Simulation summary

C32H22Cd2N6O14 (P-1); r2SCAN+rVV10; overall nucleus-to-nucleus thickness of the 2D sheet 12.31 Å; centre-to-centre layer separation in the crystal 9.67 Å; closest atomic contact between neighboring layers 2.34 Å
Mn₂Ga₂Se₅ (P3̄m1); r2SCAN+rVV10; overall nucleus-to-nucleus thickness of the 2D sheet 12.73 Å; monolayer strain on release from the crystal 0.0 %; centre-to-centre layer separation in the crystal 15.99 Å; closest atomic contact between neighboring layers 3.95 Å
Ag2Te (P-3m1); r2SCAN+rVV10; overall nucleus-to-nucleus thickness of the 2D sheet 4.51 Å; monolayer strain on release from the crystal -0.2 %; centre-to-centre layer separation in the crystal 7.40 Å; closest atomic contact between neighboring layers 3.97 Å
Ag₂Cu₂Cl₅ (P2₁/m); r2SCAN+rVV10; overall nucleus-to-nucleus thickness of the 2D sheet 6.59 Å; centre-to-centre layer separation in the crystal 8.25 Å; closest atomic contact between neighboring layers 3.36 Å